Computed values

1. Mg2NiO3 in C2/m, at 600 K: r2SCAN+U lattice thermal conductivity 11 W/m-K, lattice thermal conductivity κ_pure of isotopically pure material 11 W/m-K, lattice thermal conductivity of a polycrystal with 100 nm grains 7.6 W/m-K, lattice thermal diffusivity 2.7 mm²/s, volumetric specific heat at constant volume 4.17 MJ/(m³ K), heat-capacity-weighted anharmonic linewidth (% of frequency) 2.4
2. ZrPd5Zn in P4/mmm: r2SCAN bare plasma frequency ω_pl 4.32 eV, r.m.s. Fermi speed 5.78 ×10⁵ m/s, electrical resistivity times electron MFP 16.1 ×10⁻¹⁶ Ω m², lowest free-carrier plasma energy 4.17 eV, max. plasma freq. 4.38 eV, ρλ along the most favorable axis 15.6 ×10⁻¹⁶ Ω m²
3. VNICl3 in P-1, #2: HSE06+D3(BJ) formation energy per atom -0.80 eV per atom
4. K2VBr6 in C2/m, #12: r2SCAN+U+rVV10 CBM effective mass 1.40 m0
5. La2CoIrO6 in P21/c: r2SCAN Co spin moment magnitude (with SOC) 2.59 μB
6. Ti2PtCuIn2 in P-6m2, #187: HSE06 calculated bandgap 0.00 eV
7. SrYAgSeTe2 in Cmcm, #63: r2SCAN hole effective mass (harmonic mean over directions) 0.383 m0, max. Γ phonon freq. (computed cell) 172.2 cm-1
8. LaMgRuIn3 in Pmma, #51: r2SCAN interband contribution to ε_2 at 3 eV 15, interband contribution to ε_2 at 5 eV 7.0
9. K3CoTa4Si2O17 in C2/m, #12: r2SCAN modulus of rigidity 145 GPa, tensile modulus 358 GPa
10. PdAuSn in I4mm, #107: HISS density of states within about 0.4 eV of the Fermi energy 0.280 states/eV per atom
11. wurtzite-derived Mg2SbN3: r2SCAN magnetization M 0.00 Bohr magnetons per atom
12. CrPdAl2 in P4/mmm, #123: r2SCAN d ln μ/d ln V of the magnetic moment μ 0.86, B 129 GPa